Calculated properties

orthorhombic Mg$_3$SeS$_2$ in Immm, #71; r2SCAN meta-GGA; constant-volume specific heat (Cv, 298 K) 0.635 J g⁻¹ K⁻¹
cubic MgCr$_2$Se$_4$ (magnesium chromium selenide) in Fd-3m, #227; r2SCAN meta-GGA; constant-volume specific heat (Cv, 298 K) 0.364 J g⁻¹ K⁻¹